First-principles data

Sr3Ir2Ga2 (Pbcm, No. 57), 193Ir Mössbauer spectrum by r2SCAN -> isomer shift against Ir metal (Ir) 0.94 mm/s
Cs2PtSe2 (Immm) by r²SCAN+rVV10 -> distance to the next valence band 0.83 eV
ZrTiF6 (R-3m, No. 166) by r²SCAN+U shifted to the HSE06 gap -> direct absorption at 589 nm 14 per μm, efficiency of an ideal solar cell 0.5 μm thick by direct absorption 14.5 %
Ba4SrTe5 (I4/mmm, No. 139) by r²SCAN+rVV10 -> volume 42.0 Å³/atom
Ba8Ta7O24 (P3m1, No. 156) by r2SCAN -> electrons per atom (filled shells, Ba 5p) 5.9, band centre from the Fermi level (filled shells, Ba 5p) -14.03 eV, electrons per atom (filled shells, Ta 5d) 2.5, band centre from the Fermi level (filled shells, Ta 5d) -6.46 eV, electrons per atom (filled shells, O 2p) 5.0, band centre from the Fermi level (filled shells, O 2p) -5.65 eV
CsVOCl4 (C2, No. 5) by r²SCAN+rVV10 shifted to the HSE06 gap -> refractive index at long wavelengths 1.92, electronic permittivity 3.69, refractive index at 589 nm 2.04, birefringence at long wavelengths 0.186, birefringence at 589 nm 0.314, onset of direct absorption at 1 per μm 2.63 eV
CoTi2WN5 (Cm, No. 8) by HSE06 -> computed band gap 1.29 eV
CuIn3P2S2 (P-4m2) by HSE06 + spin-orbit coupling -> undoped Seebeck coefficient (a, 600 K) -625 μV/K, undoped Seebeck coefficient (a, 900 K) -410 μV/K, undoped Seebeck coefficient (c, 600 K) -707 μV/K, undoped Seebeck coefficient (c, 900 K) -492 μV/K
HfZrMo4O16 (C2), +1% biaxial strain in the (001) plane, other dimensions held by GW (G0W0 from r²SCAN) -> onset of strong absorption (10 per μm) 4.960 eV, reflectance at 589 nm 14.03 %, refractive index at 589 nm 2.198, extinction coefficient at 589 nm 0.000, refractive index at 193 nm 2.632, extinction coefficient at 193 nm 1.472
La2ZnS4 (P2_1/m, No. 11) by r²SCAN shifted to the HSE06 gap -> refractive index at long wavelengths 2.54, electronic permittivity 6.44, refractive index at 589 nm 2.72, birefringence at long wavelengths 0.156, birefringence at 589 nm 0.153, onset of direct absorption at 1 per μm 2.87 eV
NiPd3Zn4As4 (P-43m, No. 215) by MACE-MPA-0 (machine-learned potential) -> shear modulus (Hill average) 13.62 GPa, Young's modulus (Hill average) 39.03 GPa, highest zone-centre vibration of the computed cell 180.9 cm⁻¹, energy of mixing from NiZnAs and PdZnAs in the F-43m structure -6.708 meV/atom, Poisson's ratio (Hill average) 0.433, longitudinal speed of sound in a polycrystal 3.909 km/s
Zr3RhSi3Ge2 (P-62m) by r2SCAN (remark: doubtful) -> density of states within about 0.2 eV of the Fermi level 0.471 states/eV per atom
Rh2PdInB (P4/mmm) by r2SCAN -> mean interband ε2 from 800 to 2500 nm 37
Zr4AuZn5 (C2/m) by r2SCAN -> volume 17.9 Å³/atom
UCo2Si2 (I4/mmm) by r2SCAN -> states at the Fermi level per eV per atom of its element (U 6d) 0.32, states at the Fermi level per eV per atom of its element (U 5f) 1.11, states at the Fermi level per eV per atom of its element (Co 3d) 0.45, states at the Fermi level per eV per atom of its element (Si 3p) 0.15
Ba4SiGeTe4Se4 (Pm, No. 6) by r²SCAN+rVV10 -> hole mass (harmonic mean over directions) 0.365 m_e